Simulation summary

crystal  symmetry  system  functional  remark  result
Ni14PtSn  Amm2  -  DFT (r2SCAN)  -  Fermi-level DOS including spin-orbit effects 0.99 per eV per atom
Pd3AuTe6  R3  -  r2SCAN+rVV10  -  dip position in the reflection spectrum 660 nm; dip reflectivity R_dip 61 %
Sr3Bi2  I-42d  -  r2SCAN+rVV10  -  shortest Sr–Bi bond length 3.29 Å
Zr5CBi3  P63/mcm  -  DFT (r2SCAN)  -  450 nm reflectance 50 %; 550 nm reflectance 51 %; 633 nm reflectance 54 %; 650 nm reflectance 54 %
Ge2SSe3  Cm  -  r2SCAN0  -  calculated minimum direct energy gap 3.140 eV
Tl2SrMgCl6  R-3  -  r2SCAN + spin-orbit coupling  -  valence-band spin-splitting energy 0.00 meV; valence-band spin-splitting constant 0.00 eV Å; conduction-band spin splitting 0.00 meV; spin-splitting parameter α of the conduction band 0.00 eV Å
WMoCr  P3m1  -  DFT (r2SCAN)  -  C11 434 GPa; C12 174 GPa; C13 191 GPa; C33 424 GPa; C44 151 GPa; C14 -26.9 GPa
Mg4Rh2Bi5  P2/m  -  DFT (r2SCAN)  -  Rh 4d contribution to N(EF) in states per eV per Rh atom 0.46; Bi 6s contribution to N(EF) in states per eV per Bi atom 0.028; Bi 6p contribution to N(EF) in states per eV per Bi atom 0.49
Sr3MoO6  R-3  -  DFT (r2SCAN)  -  average Sr vibrational frequency ωav 148 cm-1; average Mo vibrational frequency ωav 257 cm-1; average O vibrational frequency ωav 396 cm-1
Ge2As2Te5(0001) (P-3m1)/CdS(0001)A (P63mc)  -  -  r2SCAN+rVV10 with HSE06 band edges  -  VBO (Ge2As2Te5 − CdS) 0.76 eV; CBO (Ge2As2Te5 − CdS) -0.98 eV
MoSeTe/MoTeS van der Waals heterostructure  -  -  HSE06 with r2SCAN's spin-orbit shift  unreliable, as it has next to no gap  calculated band gap of MoTeS 1.490 eV; calculated band gap of MoSeTe 1.592 eV
Sc3RhPd2Ga3  P-62m  -  DFT (r2SCAN)  -  small-sphere absorption in water over the 400–700 nm range 14 μm²/μm³; small-sphere absorption in water over the 700–1350 nm range 5.8 μm²/μm³
SrIn2P2  P63/mmc  -  DFT (r2SCAN)  -  electronic part of the relative permittivity at the r²SCAN level 9.95
TaMoO5  C2/c  -  r2SCAN+U  -  conduction-band effective mass along the bc-plane normal 0.33 m_0; electron effective mass along the b axis 0.98 m_0; electron effective mass me* along the c direction 2.4 m_0
CaBi2S4  -  neutral Va_{Bi} defect in a sheet, 28-atom cell  DFT (LDA)  -  net spin magnetic moment per cell 1 μB; highest spin moment of any atom 0.417 μB
Fe2PtO6  Pnnm  -  r2SCAN+U  -  largest sphere-integrated spin magnetic moment 3.63 μB; relative energy of the lowest-lying non-altermagnetic spin structure (lowest altermagnet taken as zero) -2.6 meV per magnetic atom
dolomite-type MgSn(BO3)2  -  -  DFT (r2SCAN)  -  static εr 8
ZnO  -  sulfur diffusing interstitially, q = 0  DFT (r2SCAN)  -  migration barrier for 3D diffusion 0.77 eV
TiGeO4  Cmmm  F_{O} defect, site 4h at 0.2 0 0.5, in the growth that favours it most  r2SCAN with HSE06 band edges  further charges may be stable  formation energy at the VBM for charge state +1 -2.40 eV
WCrIr6  P4/mmm  -  DFT (r2SCAN)  -  dip position in the reflection spectrum 720 nm; dip reflectivity R_dip 59 %
Cs2Zr(AsO4)2  P-3  -  DFT (r2SCAN)  -  E_above_hull 0.0 meV per atom; E_coh 4.92 eV atom⁻¹; ρ 4.07 g/cc
PbMo2O5(SeO3)2  P-1  -  hybrid DFT (HSE06)  -  ion-clamped dielectric constant 4.05; refractive index (RI) 2.01; birefringence 0.327; reflectance R (hν < Eg) 0.113; electronic polarisability 28.0 Å³ per formula unit
MnAl3  I4/mmm  (112) surface plane  DFT (r2SCAN)  -  workfunction 4.2 eV
orthorhombic Zr3N4  -  Li_{i} defect, in equilibrium with the phases into which the crystal would decompose  r2SCAN with HSE06 band edges  -  formation energy at the VBM for charge state +1 0.35 eV; formation energy at the VBM for charge state 0 2.33 eV
Hf2VSnS8  P2/m  -  r2SCANh  -  highest spin moment of any atom 1.169 μB
Rb2SiSb2  Ibam  -0.5% biaxial strain in the (010) plane  hybrid DFT (HSE06)  -  volume 39 Å³/atom
Gd3CmZr4O14  R-3m  -  DFT (r2SCAN)  -  total magnetic moment 14 μB per formula unit; μ0M 0.55 T
Na3NpGe2Se6  C2/m  -  r2SCAN+rVV10  -  shortest Ge–Se bond length 2.77 Å; shortest Np–Se bond length 2.80 Å; shortest Na–Se bond length 2.96 Å
TiVAl  P63/mmc  -  DFT (r2SCAN)  -  Ti 3d contribution to N(EF) in states per eV per Ti atom 0.61; V 3d contribution to N(EF) in states per eV per V atom 0.44; Al 3p contribution to N(EF) in states per eV per Al atom 0.070
NaMnF4  P21/c  -  r2SCAN+U  -  u_rms(F) along a at 298 K 0.131 Å; √⟨u_b²⟩ of F at 298 K 0.135 Å; F c-axis RMS displacement at 298 K 0.127 Å
C28H28Cl6Fe2N4O2S2  P-1  -  hybrid DFT (HSE06)  -  calculated lowest direct bandgap 3.78 eV; bandgap calculated with spin–orbit coupling (SOC) 3.76 eV
CaMgZnGa2  I-4m2  -  DFT (r2SCAN)  -  DOS at EF 0.43 per eV per atom